First-principles data

We ran r2SCAN with spin–orbit coupling on hole transport in Ga2GeNa2S6 in Fdd2 and found that its 300 K Seebeck coefficient when doped to 1e+18 carriers per cubic centimeter is 568 μV/K, its 300 K Seebeck coefficient when doped to 1e+19 carriers per cubic centimeter is 373 μV/K, its 300 K Seebeck coefficient when doped to 1e+20 carriers per cubic centimeter is 204 μV/K and its 300 K Seebeck coefficient when doped to 1e+21 carriers per cubic centimeter is 107 μV/K.